CuC2H4SI (0 0 1) surface in #85 by the study of adsorption in HSE06 (starting from r2SCAN+rVV10's structures) => energy of adsorption of CO from the Heyd–Scuseria–Ernzerhof (HSE06) functional -0.03 eV
Bi1 Ge1 Te3 (0001) surface in #162 by the study of adsorption in HSE06 (starting from r2SCAN+rVV10's structures) => energy of adsorption of CO from the Heyd–Scuseria–Ernzerhof (HSE06) functional 0.00 eV